First-principles data

Calculations on cubic perovskite barium metastannate with LAK yield a volume of the conventional unit cell of 71.91 Å³ and a number of atoms in the cell of 5.
With DFT-HSE06, we obtain for MgZn5S4Se2 (P3m1, no. 156) a volume of the conventional unit cell (Z = 1) of 257.7 Å³.
With r2SCAN+rVV10, we obtain for SmAgTe2 (P3m1) a volume of the conventional unit cell (Z = 1) of 129.0 Å³ and a volume per atom of 32.24 Å³.
Calculations on LiScCl4 (P2/m) with optB88-vdW yield a volume of the conventional unit cell (6 atoms) of 136.9 Å³.
With DFT-PBEsol, we obtain for ZnF2 (P6222) a volume of the conventional unit cell of 202.9 Å³ and a number of formula units Z of 3.
Calculations on RbAgCl2 (P4/nmm, no. 129) with DFT-HSE06 yield a volume of the conventional unit cell (8 atoms) of 247.7 Å³.
With DFT-PBEsol, we obtain for LaBiFe2O6 (R32, no. 155) a volume of the conventional unit cell (hexagonal axes, Z = 3) of 335.9 Å³ and a volume per atom of 11.20 Å³.
Calculations on CuAu3In8 (P422) with PET-MAD-S 1.6 (machine-learned potential) yield a volume of the conventional unit cell (Z = 1) of 259.0 Å³.
Calculations on K3Mn2CrO6 (C2/m, no. 12) with r2SCAN+U+rVV10 yield a volume of the conventional unit cell of 295.4 Å³ and a number of formula units Z of 2.
With WC, we obtain for TiAlN2 (P-4m2) a volume of the conventional unit cell (4 atoms) of 45.26 Å³.
With r2SCAN+D3(BJ), we obtain for V2S5 (vanadium(V) sulfide) (P21/m, no. 11) a volume of the conventional unit cell of 281.4 Å³ and a number of atoms in the cell of 14.
With PET-OMAD-S (machine-learned potential), we obtain for Mg7In (Fm-3m, no. 225) a volume of the conventional unit cell (32 atoms) of 716.7 Å³.